First-principles data

crystal & symmetry & system & method & remark & result \\
\hline
Zr3Au4Al2 & C2/m & - & r²SCAN & - & field gradient Vzz (Al) 3.19 ×10²¹ V/m²; field gradient's asymmetry (Al) 0.22; quadrupole coupling size (Al) 11.3 MHz; highest NQR line (Al) 3.35 MHz \\
TbMoB$_{4}$ (terbium molybdenum boride) & Pbam & temperature: 300 K & r²SCAN & - & cubic forces at classical thermal displacements percent of harmonic 12; four phonon percent of heat carrying phonons scattering 2; tunnelling percent of conductivity 1 \\
YZn$_{6}$Ga$_{6}$ intermetallic & Immm & - & r²SCAN & - & unscreened plasma energy of free electrons 5.73 eV; least unscreened plasma energy over polarisations 5.40 eV; lowest plasmon 13.43 eV; plasmonic quality −ε1/ε2 at 633 nm 0.73; sunlight absorbed by an opaque piece 21 %; daylight through a 10 nm film 10 % \\
TiNiAg intermetallic & I4mm & - & r²SCAN & - & unscreened plasma energy of free electrons 3.71 eV; least unscreened plasma energy over polarisations 2.49 eV; lowest plasmon 11.83 eV; sunlight absorbed by an opaque piece 48 %; daylight through a 10 nm film 19 %; width of hyperbolic range 0.08 eV \\
Zr$_{2}$VAuN (zirconium vanadium gold nitride) & P4/mmm & - & r²SCAN & - & calculated band gap with spin-orbit coupling 0.00 eV \\
Ba$_{2}$CuO$_{2}$Se & P4/mmm & - & r²SCAN & - & mean Bader charge (Ba) 1.47 e; mean Bader charge (Cu) 0.99 e; mean Bader charge (O) -1.27 e; mean Bader charge (Se) -1.39 e \\
HfW$_{4}$VN$_{6}$ (hafnium tungsten vanadium nitride) & P3m1 & cell parameters taken from HfTi$_{4}$VN$_{6}$ & HSE06 & - & calculated band gap 0.0 eV \\
TiVMn intermetallic & Amm2 & - & r²SCAN & - & nearest neighbours (V–Mn) 2.39 Å; nearest neighbours (V–V) 2.44 Å; nearest neighbours (Ti–Mn) 2.75 Å; nearest neighbours (Ti–Ti) 2.79 Å \\
CsBe$_{2}$MoF$_{8}$ (cesium beryllium molybdenum fluoride) & R-3 & - & r2SCAN+U & - & magnetisation 0.19 T \\
MgSnAs$_{2}$O$_{8}$ & C2/m & - & DD-PBE0 & - & calculated smallest direct gap 4.876 eV \\
RbTlPaBr6 & P-31c & - & r2SCAN+rVV10 & - & electrons per atom (filled shells, Rb 4p) 6.0; band centre from the valence band top (filled shells, Rb 4p) -11.24 eV; electrons per atom (filled shells, Tl 6s) 2.0; band centre from the valence band top (filled shells, Tl 6s) -5.19 eV; electrons per atom (filled shells, Tl 6p) 0.7; electrons per atom (filled shells, Pa 6d) 2.2 \\
LaPd$_{2}$Sn intermetallic & P6$_{3}$/mmc & - & r²SCAN & - & resistivity times mean free path along worst axis 15.0 ×10⁻¹⁶ Ω m² \\
amorphous Si72La23Al5 oxynitride with 31% N & - & - & r²SCAN & a learned potential made the glass & formation energy -2.477 eV/atom \\
Ni$_{3}$Al on a β-Ga$_{2}$O$_{3}$(010) substrate & - & - & r2SCAN with HSE06 band edges & this method failed its lab check & electron barrier 0.41 eV; hole barrier 3.78 eV \\
BaLa$_{2}$In$_{2}$S$_{7}$ (barium lanthanum indium sulfide) & Pbam & - & r²SCAN & - & quadrupole coupling size (La) 41.5 MHz; highest NQR line (La) 8.21 MHz; field gradient Vzz (In) 5.92 ×10²¹ V/m²; field gradient's asymmetry (In) 0.63; quadrupole coupling size (In) 111 MHz; highest NQR line (In) 17.8 MHz \\
Fe3Al & Immm & - & PBEsol & - & plasma energy (carriers by spin, majority) 3.3 eV; states at Fermi level (carriers by spin, majority) 0.41 per eV per atom; electron phonon coupling lambda (carriers by spin, majority) 0.29; transport electron phonon coupling (carriers by spin, majority) 0.29; plasma energy (carriers by spin, minority) 2.4 eV; states at Fermi level (carriers by spin, minority) 0.65 per eV per atom \\
CuVF$_{6}$ (copper vanadium fluoride) & P-1 & - & r²SCAN & - & shear modulus 27.0 GPa; Young's modulus 62.2 GPa; Poisson ratio 0.15; density 3.91 g/cm³; hydrostatic bulk modulus 24.5 GPa; universal anisotropy index 3.6 \\
Sc$_{2}$Mg$_{2}$Ag intermetallic & I4/mmm & - & r²SCAN & - & width of hyperbolic range 0.00 eV; mean interband ε2 from 800 to 2500 nm 35 \\
MgPt$_{2}$Al intermetallic & I4/mmm & - & HSE06 & - & lowest optical phonon at the zone centre (negative if imaginary) 68.64 cm⁻¹ \\
Zn3BeS4 & I-42m & Zn vacancy, site 2a at 0 0 0 & r2SCAN with HSE06 band edges & - & unpaired electrons (charge +2) 0.00; unpaired electrons (charge -1) 1; unpaired electrons (charge -2) 0.00 \\
Sr2RuFeO6 & C2/m & neutral Ru vacancy, 40-atom cell & AM05 & doubtful: the moment doesn't fit the electron count, so bands are partly filled on this k-mesh & calculated gap between filled and empty levels 0.000 eV \\
CaNiCuGa & R3m & - & r²SCAN & - & permittivity at 633 nm (ε1) -4.1; permittivity at 633 nm (ε2) 8.4 \\
Sb$_{2}$AsS$_{2}$(20-1) (C2/m)/BaTiO$_{3}$(110) (P4mm) junction & - & - & r2SCAN+rVV10 with HSE06 band edges & - & valence offset (film less substrate) 2.94 eV; conduction offset (film less substrate) 0.26 eV \\
Zr$_{2}$TiNi$_{4}$As$_{4}$ (zirconium titanium nickel arsenide) & Pm & - & r²SCAN & - & field gradient Vzz (Ti) -2.21 ×10²¹ V/m²; field gradient's asymmetry (Ti) 0.30; quadrupole coupling size (Ti) 13.2 MHz; highest NQR line (Ti) 2.81 MHz \\